First-principles data

ZnAg3Y4 (P4/mmm), -2% equibiaxial strain in (001) by PBEsol -> calculated band gap 0.00 eV
indium (R-3m) by HSEsol -> calculated band gap 0.00 eV [experiment: In (I4/mmm): band gap 0 eV (a metal, no gap)]
GdK3P2 (Ibam) by HSE06 -> calculated band gap 1.73 eV
WRu2Zn (P4/mmm) by r²SCAN -> calculated band gap 0.00 eV
Ti9(SH)S17 (P3m1) by r²SCAN -> calculated band gap 0.00 eV
RbLaSe4 (P4/nbm) by HSE06 -> calculated band gap 1.59 eV
Mn2Ca2O5 (Pbam) by HSE06 -> calculated band gap 3.48 eV
Ga2In2NSb3 (Pmm2) by HSE06 -> calculated band gap 0.00 eV
Zn4Co3Fe (P4/mmm), +3% equibiaxial strain in (001) by r²SCAN -> calculated band gap 0.00 eV
MgGeTeO6 (P312) by DD-RSH-CAM -> calculated band gap 6.73 eV
MgCs6Br8 (Fm-3m) by r²SCAN+rVV10 -> calculated band gap 4.21 eV
CdNb5 (Cmmm) by HSE06 -> calculated band gap 0.00 eV